First-principles data

Within r2SCAN+rVV10, tetragonal ZnFeSe2 in P-4m2, no. 115 (remark: not the ground state) is found to have a cell volume of 88.77 Å³, a number of atoms in the cell of 4 and a volume per atom of 22.19 Å³.
Within r2SCAN, tetragonal TiTaSn4 in I4/mcm, no. 140 is found to have a unit-cell volume (Z = 4) of 541.0 Å³.
hexagonal In3AlO6 in P-6m2, no. 187 was studied in r2SCAN, where its cell volume V (10 atoms) equals 122.6 Å³.
trigonal PbRhPAs in P3m1, no. 156 was studied in PBEsol, where its cell volume equals 92.87 Å³ and its number of formula units Z equals 1.